compound  symmetry  system  functional  remark  enthalpy of formation [eV/atom]
SrLa2O4 (strontium lanthanum oxide)  Fd-3m  -  HSE06  -  -3.3
Pd3B  C2/m  -  r2SCAN  -  -0.2
AgBr2Cl6  C2/c  -  r2SCAN+rVV10  -  -0.3
RuRh4Al5  P4/mmm  -  optPBE-vdW  doubtful: it includes the strain energy of another functional's geometry  -1.0
La6SiP2Se3  C2/m  -  r2SCAN+rVV10  -  -1.9
Cu2CoSnS4 (CCoTS)  I-42m  -  r2SCAN, corrected for spin-orbit coupling  -  -0.5
CeY2In3  P4/mmm  -  HSE06  doubtful: it includes the strain energy of another functional's geometry  -0.7
SrLaVO4  Cmmm  -  HSE06  doubtful: it includes the strain energy of another functional's geometry  -3.1
Cr-W-Mo-Pt compound CrWMo2Pt8  I4/mmm  -  HSE06  -  -0.3
CsAgGeF6  P312  -  r2SCAN  -  -2.5
Li2RuIrNi2Ga2  P-4m2  superlattice with a 1 + 1 repeat  SevenNet-l3i5 (machine-learned potential)  -  -0.3
Ca3Mg  Cmcm  -  r2SCAN  -  0.0
CuAu-ordered copper aluminium diselenide  -  -  RPA@r2SCAN  -  -0.8
TbWFe11  Imm2  -  r2SCAN  -  0.1
Zr-Ni-Au-Zn compound Zr3NiAu2Zn3  P-62m  -  r2SCAN  -  -0.5
Cs2TlRhCl6 (cesium thallium rhodium chloride)  Fm-3m  -  HSE06  -  -1.4
KTlBeBr4 (potassium thallium beryllium bromide)  P21/m  -  r2SCAN+rVV10  -  -1.4
Ti-Tc-Fe compound Ti2TcFe  Fm-3m  -  r2SCAN  -  -0.4
La3BiN  P-1  -  r2SCAN+rVV10  -  -1.1
Co-Pt-Cu compound CoPtCu12  R-3  -  PBEsol  not the ground state  0.0
ScSi2 (scandium disilicide)  Cmcm  -  r2SCAN+D3(BJ)  -  -0.6
CdMn2O4  Imma  -  PBEsol  -  -1.4
ordered SnCd0.5Hg0.5Te2  P2/m  -  PBEsol  -  -0.2
BaGa4Ge3 (barium gallium germanide)  P4/mmm  -  r2SCAN  -  -0.2
Ba-Ag-Sn compound Ba3Ag3Sn  C2/m  -  r2SCAN  -  -0.4
LaCu3Ti4O12  Im-3  -  r2SCAN+U  -  -2.7
BiNbO4  P21  -  r2SCAN  -  -2.2
K2Tl3InBr6  C2/m  -  r2SCAN+rVV10  -  -1.2
CsCd4Fe5S12 (cesium cadmium iron sulfide)  P1  -  r2SCAN  -  -0.7
Cs2TlMnCl6 (cesium thallium manganese chloride)  P4/mmm  -  r2SCAN+rVV10  -  -1.8
WSnSSe3  Cm  -  r2SCAN+rVV10  -  -0.4
ordered GaI0.5Br1.5  Cm  -  rVV10  -  -0.9